Simulation summary

When Ba₅Bi₂O₂ (No. 12) is calculated with r2SCAN+D3(BJ)-ATM, the cell volume V (Z = 2) is 620.6 Å³.